First-principles data

When orthorhombic Li1 S4 Ti1 U1 (space group Imma, no. 74) is calculated with DFT-r2SCAN, the average Bader charge of Li is 0.90 e, the average Bader charge of U is 2.09 e, the average Bader charge of Ti is 1.75 e and the average Bader charge of S is -1.18 e.
When monoclinic Mg1 Sc4 Y5 (space group P2/m, no. 10) is calculated with DFT-r2SCAN, the average Bader charge of Y is 0.62 e, the average Bader charge of Sc is -0.51 e and the average Bader charge of Mg is -0.85 e.
We ran DFT-r2SCAN on tetragonal Ni1 Pt9 Rh2 (space group P4/mmm, no. 123) and found that its average Bader charge of Ni is 0.55 e, its average Bader charge of Rh is 0.30 e and its average Bader charge of Pt is -0.13 e.
When hexagonal Ca1 Pt5 (space group P6/mmm, no. 191) is calculated with DFT-r2SCAN, the average Bader charge of Ca is 1.51 e and the average Bader charge of Pt is -0.30 e.
We ran DFT-r2SCAN on orthorhombic Co1 Sc1 V1 (space group Imma, no. 74) and found that its average Bader charge of Sc is 1.42 e, its average Bader charge of V is 0.11 e and its average Bader charge of Co is -1.53 e.
We ran DFT-r2SCAN on tetragonal Ag1 Au6 Ge1 (space group P4/mmm, no. 123) and found that its average Bader charge of Ag is 0.30 e, its average Bader charge of Au is -0.13 e and its average Bader charge of Ge is 0.47 e.
We ran DFT-r2SCAN on orthorhombic Ge3 Pd1 Y4 (space group Pmm2, no. 25) and found that its average Bader charge of Y is 1.61 e, its average Bader charge of Pd is -1.74 e and its average Bader charge of Ge is -1.56 e.
When hexagonal Br2 F1 Gd1 (space group P63/mmc, no. 194) is calculated with r²SCAN+rVV10, the average Bader charge of Gd is 2.15 e, the average Bader charge of Br is -0.66 e and the average Bader charge of F is -0.82 e.
We ran DFT-r2SCAN on orthorhombic Mo5 P2 Si1 (space group Immm, no. 71) and found that its average Bader charge of Mo is 0.49 e, its average Bader charge of Si is -0.44 e and its average Bader charge of P is -1.01 e.
When NbPt2Be (space group P4/mmm) is calculated with DFT-r2SCAN, the average Bader charge of Nb is 1.16 e, the average Bader charge of Pt is -1.39 e and the average Bader charge of Be is 1.63 e.
When rhombohedral C2 Fr1 Ni1 O6 (space group R-3, no. 148) is calculated with r²SCAN+U, the average Bader charge of Fr is 0.93 e, the average Bader charge of Ni is 1.50 e, the average Bader charge of C is 2.39 e and the average Bader charge of O is -1.20 e.
When tetragonal Pt9 Sb1 Sc2 (space group P4/mmm, no. 123) is calculated with DFT-r2SCAN, the average Bader charge of Sc is 1.73 e, the average Bader charge of Pt is -0.50 e and the average Bader charge of Sb is 1.04 e.
When monoclinic Ge1 Na2 Np1 Te4 (space group P2/m, no. 10) is calculated with r²SCAN+rVV10, the average Bader charge of Na is 0.85 e, the average Bader charge of Np is 1.69 e, the average Bader charge of Ge is 0.54 e and the average Bader charge of Te is -0.98 e.
When triclinic PdC6N4H8Cl2 (space group P-1, no. 2) is calculated with r²SCAN+rVV10, the average Bader charge of Pd is 0.79 e, the average Bader charge of C is 0.30 e, the average Bader charge of N is -0.80 e, the average Bader charge of H is 0.22 e and the average Bader charge of Cl is -0.57 e.
When tetragonal Pt6 Ti1 Zn1 (space group P4/mmm, no. 123) is calculated with DFT-r2SCAN, the average Bader charge of Ti is 1.71 e, the average Bader charge of Pt is -0.41 e and the average Bader charge of Zn is 0.77 e.
When orthorhombic C14H15NO2 (space group Aea2, no. 41) is calculated with r²SCAN+rVV10, the average Bader charge of C is 0.17 e, the average Bader charge of H is 0.08 e, the average Bader charge of O is -1.17 e and the average Bader charge of N is -1.31 e.
When monoclinic Fe1 Mn1 Ni1 S3 (space group P21/m, no. 11) is calculated with r²SCAN+rVV10, the average Bader charge of Ni is 0.40 e, the average Bader charge of Mn is 1.14 e, the average Bader charge of Fe is 0.91 e and the average Bader charge of S is -0.82 e.
When orthorhombic Ag1 Cl2 Fr1 (space group Cmcm, no. 63) is calculated with r²SCAN+rVV10, the average Bader charge of Fr is 0.87 e, the average Bader charge of Ag is 0.56 e and the average Bader charge of Cl is -0.71 e.
When rhombohedral Ir2 Se3 (space group R-3c, no. 167) is calculated with DFT-r2SCAN, the average Bader charge of Ir is 0.26 e and the average Bader charge of Se is -0.17 e.
We ran DFT-r2SCAN on orthorhombic Ti (space group Fmmm, no. 69) and found that its average Bader charge of Ti is 0.00 e.
When orthorhombic Co1 Ti2 (space group Cmcm, no. 63) is calculated with DFT-r2SCAN, the average Bader charge of Ti is 0.79 e and the average Bader charge of Co is -1.57 e.
We ran DFT-r2SCAN on orthorhombic As3 La1 Si1 (space group Pbca, no. 61) and found that its average Bader charge of La is 1.67 e, its average Bader charge of Si is 1.37 e and its average Bader charge of As is -1.01 e.
We ran r²SCAN+U on monoclinic B2 Cu2 O6 Zn1 (space group P21/c, no. 14) and found that its average Bader charge of Cu is 1.23 e, its average Bader charge of Zn is 1.41 e, its average Bader charge of B is 2.42 e and its average Bader charge of O is -1.45 e.
We ran r²SCAN+rVV10 on cubic Ag1 Cl6 Rb2 Yb1 (space group Fm-3m, no. 225) and found that its average Bader charge of Rb is 0.90 e, its average Bader charge of Ag is 0.70 e, its average Bader charge of Yb is 1.99 e and its average Bader charge of Cl is -0.75 e.
We ran DFT-r2SCAN on monoclinic Ba4 Ce1 O12 Pd3 (space group C2/m, no. 12) and found that its average Bader charge of Ba is 1.62 e, its average Bader charge of Ce is 2.30 e, its average Bader charge of Pd is 1.43 e and its average Bader charge of O is -1.09 e.
When Pd2InGa5 (space group Immm) is calculated with DFT-r2SCAN, the average Bader charge of Pd is -0.85 e, the average Bader charge of In is 0.58 e and the average Bader charge of Ga is 0.22 e.
We ran DFT-r2SCAN on monoclinic Cu3 F12 In1 K2 (space group C2/m, no. 12) and found that its average Bader charge of K is 0.93 e, its average Bader charge of Cu is 1.55 e, its average Bader charge of In is 2.19 e and its average Bader charge of F is -0.72 e.
We ran DFT-r2SCAN on tetragonal Au4 P8 Si1 (space group I41/a, no. 88) and found that its average Bader charge of Au is -0.12 e, its average Bader charge of Si is 2.03 e and its average Bader charge of P is -0.19 e.
We ran r²SCAN+rVV10 on monoclinic Ca2 Sb3 Zn2 (space group C2/m, no. 12) and found that its average Bader charge of Ca is 1.41 e, its average Bader charge of Zn is 0.28 e and its average Bader charge of Sb is -1.13 e.
We ran r²SCAN+rVV10 on orthorhombic Ca5 Sn2 Te2 (space group Cmce, no. 64) and found that its average Bader charge of Ca is 1.39 e, its average Bader charge of Sn is -1.91 e and its average Bader charge of Te is -1.56 e.
When trigonal Cd1 Cl9 Cs3 Mg2 (space group P-3m1, no. 164) is calculated with r²SCAN+rVV10, the average Bader charge of Cs is 0.87 e, the average Bader charge of Mg is 1.75 e, the average Bader charge of Cd is 1.25 e and the average Bader charge of Cl is -0.82 e.
When Mg4NiPt15 (space group P4/mmm) is calculated with DFT-r2SCAN, the average Bader charge of Mg is 1.66 e, the average Bader charge of Ni is 0.54 e and the average Bader charge of Pt is -0.48 e.